Calculated properties

Formula, Symmetry, Case, Functional, Remark, Result
Pt9Mn2Cr, P4/mmm, -, r²SCAN, -, field gradient Vzz (Cr) 2.07 ×10²¹ V/m²; field gradient's asymmetry (Cr) 0.00; quadrupole coupling size (Cr) 7.50 MHz; highest NQR line (Cr) 3.75 MHz; field gradient Vzz (Mn) 0.28 ×10²¹ V/m²; field gradient's asymmetry (Mn) 0.00
CdZr4(PO4)6, R-3, "(10-11) surface, ending in O over O, P, O, O and Zr, from the bulk band edges", r²SCAN, -, surface electron affinity 4.34 eV
TaI2Cl3, P-1, "Cl monovacancy, site 2i at 0.27 0.0 0.25, in equilibrium with the phases into which the crystal would decompose", r²SCAN+rVV10 with HSE06 band edges, further charges may be stable, formation energy with Fermi level in mid gap 0.58 eV
Al2Au2Cu, Pmmn, -, r²SCAN, -, resistivity times mean free path along worst axis 13.6 ×10⁻¹⁶ Ω m²